Simulation summary

At the r2SCAN+rVV10 level, tetragonal TlInSe2 in I4/mcm shows a heat capacity at 50 K and constant volume of 55.2 J/(mol K), a heat capacity at 100 K and constant volume of 80.0 J/(mol K), a heat capacity at 200 K and constant volume of 93.6 J/(mol K), a heat capacity at 298 K and constant volume of 96.8 J/(mol K), a heat capacity at 600 K and constant volume of 99.2 J/(mol K) and a heat capacity at 1000 K and constant volume of 99.6 J/(mol K).
According to r2SCAN+rVV10, BaAg2GeSe3S in P1 has a heat capacity at 50 K and constant volume of 92.8 J/(mol K), a heat capacity at 100 K and constant volume of 145.6 J/(mol K), a heat capacity at 200 K and constant volume of 180.0 J/(mol K), a heat capacity at 298 K and constant volume of 190.4 J/(mol K), a heat capacity at 600 K and constant volume of 196.8 J/(mol K) and a heat capacity at 1000 K and constant volume of 198.4 J/(mol K).
According to r²SCAN, silver tetrafluoroaurate (AgAuF4) in I4/mcm has a heat capacity at 50 K and constant volume of 46.2 J/(mol K), a heat capacity at 100 K and constant volume of 82.2 J/(mol K), a heat capacity at 200 K and constant volume of 115.8 J/(mol K), a heat capacity at 298 K and constant volume of 130.2 J/(mol K), a heat capacity at 600 K and constant volume of 144.0 J/(mol K) and a heat capacity at 1000 K and constant volume of 147.6 J/(mol K).
According to r²SCAN, intermetallic YCu2 in Imma has a heat capacity at 50 K and constant volume of 28.5 J/(mol K), a heat capacity at 100 K and constant volume of 55.2 J/(mol K), a heat capacity at 200 K and constant volume of 69.0 J/(mol K), a heat capacity at 298 K and constant volume of 72.0 J/(mol K), a heat capacity at 600 K and constant volume of 74.1 J/(mol K) and a heat capacity at 1000 K and constant volume of 74.7 J/(mol K).
At the r²SCAN level, L10-ordered MnIr shows a heat capacity at 50 K and constant volume of 11.4 J/(mol K), a heat capacity at 100 K and constant volume of 29.6 J/(mol K), a heat capacity at 200 K and constant volume of 43.0 J/(mol K), a heat capacity at 298 K and constant volume of 46.6 J/(mol K), a heat capacity at 600 K and constant volume of 49.0 J/(mol K) and a heat capacity at 1000 K and constant volume of 49.6 J/(mol K).
According to r²SCAN, W5N6 (tungsten nitride) in P6_3/mcm has a heat capacity at 50 K and constant volume of 21 J/(mol K), a heat capacity at 100 K and constant volume of 72 J/(mol K), a heat capacity at 200 K and constant volume of 145 J/(mol K), a heat capacity at 298 K and constant volume of 194 J/(mol K), a heat capacity at 600 K and constant volume of 249 J/(mol K) and a heat capacity at 1000 K and constant volume of 264 J/(mol K).
According to r²SCAN, ZrTa2N (zirconium tantalum nitride) in P4/nmm has a heat capacity at 50 K and constant volume of 23.2 J/(mol K), a heat capacity at 100 K and constant volume of 52.8 J/(mol K), a heat capacity at 200 K and constant volume of 77.6 J/(mol K), a heat capacity at 298 K and constant volume of 87.6 J/(mol K), a heat capacity at 600 K and constant volume of 96.4 J/(mol K) and a heat capacity at 1000 K and constant volume of 98.4 J/(mol K).
According to r2SCAN+U, Zn2Fe3CrO8 (zinc iron chromium oxide) in R-3m has a heat capacity at 50 K and constant volume of 27 J/(mol K), a heat capacity at 100 K and constant volume of 92 J/(mol K), a heat capacity at 200 K and constant volume of 206 J/(mol K), a heat capacity at 298 K and constant volume of 266 J/(mol K), a heat capacity at 600 K and constant volume of 325 J/(mol K) and a heat capacity at 1000 K and constant volume of 340 J/(mol K).
At the r²SCAN level, Ca8N4Se in F-43m shows a heat capacity at 50 K and constant volume of 57 J/(mol K), a heat capacity at 100 K and constant volume of 151 J/(mol K), a heat capacity at 200 K and constant volume of 251 J/(mol K), a heat capacity at 298 K and constant volume of 287 J/(mol K), a heat capacity at 600 K and constant volume of 315 J/(mol K) and a heat capacity at 1000 K and constant volume of 321 J/(mol K).
According to r²SCAN, L21 Co2HfAl has a heat capacity at 50 K and constant volume of 15.6 J/(mol K), a heat capacity at 100 K and constant volume of 50.0 J/(mol K), a heat capacity at 200 K and constant volume of 81.6 J/(mol K), a heat capacity at 298 K and constant volume of 90.8 J/(mol K), a heat capacity at 600 K and constant volume of 97.6 J/(mol K) and a heat capacity at 1000 K and constant volume of 98.8 J/(mol K).
At the r²SCAN level, PbTa4O11 (lead tantalum oxide) in R32 shows a heat capacity at 50 K and constant volume of 61 J/(mol K), a heat capacity at 100 K and constant volume of 134 J/(mol K), a heat capacity at 200 K and constant volume of 243 J/(mol K), a heat capacity at 298 K and constant volume of 302 J/(mol K), a heat capacity at 600 K and constant volume of 368 J/(mol K) and a heat capacity at 1000 K and constant volume of 387 J/(mol K).
According to r²SCAN, bismuth metaphosphate (BiP3O9) in P2_1/c has a heat capacity at 50 K and constant volume of 43 J/(mol K), a heat capacity at 100 K and constant volume of 92 J/(mol K), a heat capacity at 200 K and constant volume of 162 J/(mol K), a heat capacity at 298 K and constant volume of 207 J/(mol K), a heat capacity at 600 K and constant volume of 276 J/(mol K) and a heat capacity at 1000 K and constant volume of 304 J/(mol K).
According to r²SCAN, rhombohedral chromium sesquiselenide (Cr2Se3) has a heat capacity at 50 K and constant volume of 30.0 J/(mol K), a heat capacity at 100 K and constant volume of 75.0 J/(mol K), a heat capacity at 200 K and constant volume of 108.0 J/(mol K), a heat capacity at 298 K and constant volume of 116.5 J/(mol K), a heat capacity at 600 K and constant volume of 122.5 J/(mol K) and a heat capacity at 1000 K and constant volume of 124.0 J/(mol K). In experiments on Cr2Se3 (γ), the heat capacity is 122.9 J/(mol K) (298.15 K).
At the r²SCAN level, CrB-type vanadium monoboride (VB) in Cmcm shows a heat capacity at 50 K and constant volume of 0.8 J/(mol K), a heat capacity at 100 K and constant volume of 6.8 J/(mol K), a heat capacity at 200 K and constant volume of 22.4 J/(mol K), a heat capacity at 298 K and constant volume of 32.6 J/(mol K), a heat capacity at 600 K and constant volume of 44.2 J/(mol K) and a heat capacity at 1000 K and constant volume of 47.8 J/(mol K). Experiment gives VB (Cmcm) a heat capacity of 36.02 J/(mol K) (298 K).
At the r²SCAN level, MgSn(AsO4)2 in C2/m shows a heat capacity at 50 K and constant volume of 26 J/(mol K), a heat capacity at 100 K and constant volume of 82 J/(mol K), a heat capacity at 200 K and constant volume of 166 J/(mol K), a heat capacity at 298 K and constant volume of 212 J/(mol K), a heat capacity at 600 K and constant volume of 269 J/(mol K) and a heat capacity at 1000 K and constant volume of 288 J/(mol K).
At the r2SCAN+rVV10 level, Ag3VSeS3 in R3m shows a heat capacity at 50 K and constant volume of 68.8 J/(mol K), a heat capacity at 100 K and constant volume of 117.6 J/(mol K), a heat capacity at 200 K and constant volume of 166.4 J/(mol K), a heat capacity at 298 K and constant volume of 182.4 J/(mol K), a heat capacity at 600 K and constant volume of 195.2 J/(mol K) and a heat capacity at 1000 K and constant volume of 197.6 J/(mol K).